DFT results

LiCaAl₃N₄ [I4₁/a, no. 88] | r2SCAN | electric field gradient Vzz at Li 0.25 ×10²¹ V/m² | EFG asymmetry parameter η at the Li site 0.48 | absolute value of the nuclear quadrupole coupling constant of lithium 0.246 MHz | highest Li NQR frequency 0.128 MHz | electric field gradient Vzz at Ca -3.66 ×10²¹ V/m² | EFG asymmetry parameter η at the Ca site 0.39
Hf₂InN [R-3m, no. 166] | r2SCAN | electronic DOS at the Fermi energy 0.35 per eV per atom
Mn₃C₂ (0001) surface [R-3c, no. 167], film thickness 4.4 Å | PBEsol | magnetic moment 1.3 Bohr magnetons per atom
FeRh₃Al₂ [P4/mmm, no. 123], +3% uniaxial deformation along [100] | SevenNet-l3i5 (machine-learned potential) | E_strain 2.283 meV per atom | applied uniaxial stress (σ > 0 for tension) 1.732 GPa
Li₄Ca(BO₃)₂ [Pnnm, no. 58], Ca-on-Li antisite defect, on the 4g position, fractional coordinates 0.17, 0.45, 0 | HSE06 | (+/0) charge transition level above the VBM 5.76 eV | (+/0) charge transition level below the CBM 0.93 eV | (0/-) charge transition level above the VBM 5.78 eV | (0/-) charge transition level below the CBM 0.90 eV
Bi2Cu5B4O14 [P-1], (111) surface, ending in O over Bi, from the bulk band edges | r2SCAN | VBM depth below vacuum 5.4 eV
C₁₂H₃₂Cl₂CuN₄O₈ [P-1, no. 2] | r2SCAN+rVV10 | G 4.4 GPa | Young's modulus of elasticity 11.8 GPa | Poisson coefficient 0.35 | theoretical density 1.64 g cm⁻³ | B 12.7 GPa | universal anisotropy index A^U 2.4
RbYS₂ [R-3m, no. 166], S vacancy defect, under the most favorable growth conditions for the defect | r2SCAN+rVV10 with HSE06 band edges (remark: further charges may be stable) | defect formation energy ΔHD,q (q = +2, EF = EV) -3.39 eV | defect formation energy ΔHD,q (q = +1, EF = EV) -1.64 eV | defect formation energy ΔHD,q (q = 0, EF = EV) 1.21 eV
RbSbF6 [R-3] | r2SCAN | energy above hull (E_hull) 0.0 meV per atom | cohesive energy (E_coh) 3.86 eV/atom | theoretical density 4.14 g cm⁻³ | SOC-corrected formation energy -2.783 eV/atom
HfTe3 [P21/m] | PBEsol with spin–orbit coupling | TCR at 300 K 0.35 % per K | volume resistivity at 77 K 7.4 micro-ohm cm | ρ_wire (8 nm, 300 K, best of three axes) 20 micro-ohm cm | 300 K current-weighted mean free path of conduction electrons 6.9 nm | Drude momentum relaxation time at 300 K 8.8 fs | electronic thermal conductivity from the Wiedemann–Franz law at 300 K 19 W m⁻¹ K⁻¹
Bi2WO6 [C2/m], -3% biaxial strain in the (100) plane | r2SCAN | d_max from Bi to its first coordination shell 2.675 angstrom | strain component in the direction normal to (100) 3.362 %
AgCu₂TaSe₄ [P-42m, no. 111], Cu vacancy defect, under the most favorable growth conditions for the defect | r2SCAN+rVV10 with HSE06 band edges | ΔHf (EF = E_VBM + Eg/2) 0.07 eV
Sc₂Pd₂Al [Immm, no. 71] | r2SCAN | G 31.9 GPa | Young's modulus of elasticity 87.6 GPa | Poisson coefficient 0.37 | theoretical density 6.00 g cm⁻³ | B 115 GPa | universal anisotropy index A^U 4.4
Ca₂MnFeO₅ [Pnma, no. 62], 300 K | r2SCAN+U | κ_lat 4.3 W m⁻¹ K⁻¹ | isotope-pure lattice thermal conductivity (LTC) 4.3 W m⁻¹ K⁻¹ | lattice thermal conductivity at a grain size of 100 nm 3.3 W m⁻¹ K⁻¹ | lattice thermal diffusivity αL 1.6 mm²/s | isochoric volumetric heat capacity 2.68 MJ/(m³ K) | heat-capacity-weighted anharmonic linewidth-to-frequency ratio in percent 2.6
CeEuOS₂ [P4/nmm, no. 129] | r2SCAN | magnetic moment 1.4 Bohr magnetons per atom
Zn₃BeSe₄ [P-43m, no. 215], Zn vacancy defect | r2SCAN with HSE06 band edges (remark: further charges may be stable) | spectral width of the emission at T = 300 K (e⁻ capture, initial q = -1) 0.35 eV
CaS(100) [Fm-3m] on a Te(10-10) [P3₁21] substrate | r2SCAN+rVV10 with HSE06 band edges | ΔEv (CaS relative to Te) -1.01 eV | ΔEc (CaS relative to Te) 1.97 eV
CsTlRuF₆ [Imm2, no. 44] | r2SCAN | Ru–F nearest-neighbor distance 1.88 angstrom | Tl–F nearest-neighbor distance 2.63 angstrom | Cs–F nearest-neighbor distance 3.03 angstrom
HfTa₃CN₃ [Pm-3m, no. 221], in the unit cell of HfZr₃CN₃ | HSE06 | electronic DOS in a window of about ±0.2 eV centered on the Fermi energy 0.364 states/eV per atom
BaSrScBiO6 [R3] | PBEsol | mean atomic volume 14 Å3/atom
CaZrRh2 [P4/mmm] | r2SCAN | bulk modulus K 108 GPa
Be₂ZnHgS₄ [P-42m, no. 111], biaxially strained by +0.5% in the (001) plane | HSE06 | lowest zone-center optical phonon frequency (negative if imaginary) 68.38 cm⁻¹
Ti₃WMo₂B₄ (011) surface [Amm2, no. 38] | r2SCAN | E_surf 3.3 J m-2
HfPt₄Al [P4/mmm, no. 123] | r2SCAN | magnetic moment 0.0 Bohr magnetons per atom